First-principles data

Task: estimate the DFT-r2SCAN result for trigonal Mn<sub>5</sub>Ni<sub>2</sub>GaSn [P3m1, trigonal] (remark: the magnetic order is undecided).
Answer: magnetic moment 0.00 μB per formula unit

Q: What does DFT-r2SCAN give for tetragonal CoCuAg<sub>2</sub> [P4/mmm, tetragonal] (remark: another spin order may be lower)?
A: The net moment is 1.94 μB per formula unit.

Task: estimate the DFT-r2SCAN result for NaCl-type PaC.
Answer: magnetic moment 0.00 μB per formula unit

Task: estimate the HSEsol result for rhombohedral InMnCl<sub>3</sub> [R3m, rhombohedral] (remark: not the ground state).
Answer: magnetic moment 5.0 μB per formula unit

Q: What does DFT-r2SCAN give for tetragonal NaLi<sub>3</sub>Mg<sub>4</sub>Sb<sub>4</sub>O<sub>16</sub> [I-42d, tetragonal]?
A: The net moment is 0.00 μB/formula unit.

Q: What does DFT-r2SCAN give for monoclinic BaAg<sub>2</sub>SiSe<sub>3</sub>S [Cm, monoclinic]?
A: The total magnetic moment per formula unit is 0.00 μB.

Task: estimate the DFT-r2SCAN result for hexagonal MgPtAl [P6<sub>3</sub>/mmc, hexagonal].
Answer: total spin moment 0.00 μB per formula unit

Task: estimate the DFT-r2SCAN result for Fe3RuOs4 [Amm2].
Answer: total spin moment 0.00 μB/formula unit

Task: estimate the DFT-r2SCAN result for rhombohedral NaCrSeS [R3m, rhombohedral].
Answer: magnetic moment per formula unit 3.0 μB

Q: What does r2SCAN+rVV10 give for monoclinic Rb<sub>3</sub>Sr<sub>2</sub>TaO<sub>6</sub> [C2/m, monoclinic]?
A: The magnetic moment is 0.00 μB per formula unit.

Q: What does DFT-HSE06 give for tetragonal AgMg<sub>2</sub>(PO<sub>4</sub>)<sub>2</sub> [I4cm, tetragonal]?
A: The net moment is 0.00 μB per formula unit.

Q: What does r2SCAN+rVV10 give for rhombohedral AlGeTe [R-3m, rhombohedral]?
A: The total magnetic moment per formula unit is 0.00 μB.